When the 99Ru Mössbauer resonance in Ir3RuZr4 [I4/mmm] is calculated with r²SCAN, the isomer shift against Ru metal (Ru) is -0.14 mm/s, the quadrupole coupling (Ru) is 0.08 mm/s, the field gradient Vzz (Ru) is 1.00 ×10²¹ V/m² and the field gradient's asymmetry (Ru) is 0.00.